DFT results

| crystal | symmetry | theory | result |
|---|---|---|---|
| Na2LiInBr2Cl4 | P1 | PET-OMat-S (machine-learned potential) | cell volume 278.5 Å³; number of atoms in the cell 10 |
| CaLaZn10 | #191 | DFT (r2SCAN) | unit cell volume (Z = 1) 209.8 Å³; volume per atom 17.48 Å³ |